We ran DFT-r2SCAN on PtGaCrO6 (P4_2nm, No. 102) and found that its shear modulus is 104 GPa, its Young's modulus E is 272 GPa, its Poisson's ratio σ is 0.31, its D_calc is 7.60 g cm⁻³, its hydrostatic bulk modulus is 239 GPa and its universal elastic anisotropy index is 2.5.
When GaTiF6 (P-1, No. 2) is calculated with r2SCAN+U, the shear modulus is 33 GPa and the Young's modulus E is 72 GPa.
When Au3In2Sn2 (C2/m, No. 12) is calculated with DFT-r2SCAN, the shear modulus is 15.3 GPa, the Young's modulus E is 42.6 GPa, the Poisson's ratio σ is 0.39, the D_calc is 10.5 g cm⁻³, the hydrostatic bulk modulus is 61.5 GPa and the universal elastic anisotropy index is 5.4.
We ran DFT-r2SCAN on ZrNb2Pd9 (I4/mmm, No. 139) and found that its shear modulus is 83 GPa and its Young's modulus E is 220 GPa.
We ran DFT-r2SCAN on BaAl2Ge2 (Pnma, No. 62) and found that its shear modulus is 39 GPa and its Young's modulus E is 95 GPa.
When Zr6CoGa2H10 (P-62c, No. 190) is calculated with DFT-r2SCAN, the shear modulus is 62.9 GPa, the Young's modulus E is 163 GPa, the Poisson's ratio σ is 0.29, the D_calc is 6.31 g cm⁻³, the hydrostatic bulk modulus is 131 GPa and the universal elastic anisotropy index is 0.01.
We ran DFT-r2SCAN on MnNi5Zn4 (P4/mmm, No. 123) and found that its shear modulus is 63.4 GPa, its Young's modulus E is 169 GPa, its Poisson's ratio σ is 0.33, its D_calc is 8.63 g cm⁻³, its hydrostatic bulk modulus is 166 GPa and its universal elastic anisotropy index is 4.6.
When Ti4IrS8 (C2/m, No. 12) is calculated with DFT-r2SCAN, the shear modulus is 55.4 GPa, the Young's modulus E is 137 GPa, the Poisson's ratio σ is 0.23, the D_calc is 4.64 g cm⁻³, the hydrostatic bulk modulus is 85.1 GPa and the universal elastic anisotropy index is 0.12.
We ran DFT-r2SCAN on ordered Hf0.75Ti0.25Si (Pm, No. 6) and found that its shear modulus is 102 GPa, its Young's modulus E is 252 GPa, its Poisson's ratio σ is 0.23, its D_calc is 8.79 g cm⁻³, its hydrostatic bulk modulus is 157 GPa and its universal elastic anisotropy index is 0.37.
We ran DFT-r2SCAN on CaPd4Ga6 (P-6m2, No. 187) and found that its shear modulus is 27.5 GPa, its Young's modulus E is 76.1 GPa, its Poisson's ratio σ is 0.39, its D_calc is 7.86 g cm⁻³, its hydrostatic bulk modulus is 111 GPa and its universal elastic anisotropy index is 0.08.
When Ba2SrPd2 (P4/mbm, No. 127) is calculated with DFT-r2SCAN, the shear modulus is 15.2 GPa, the Young's modulus E is 38.9 GPa, the Poisson's ratio σ is 0.28, the D_calc is 5.75 g cm⁻³, the hydrostatic bulk modulus is 29.9 GPa and the universal elastic anisotropy index is 0.33.
We ran DFT-r2SCAN on LiMgB3C3 (R-3c) and found that its shear modulus is 106 GPa and its Young's modulus E is 260 GPa.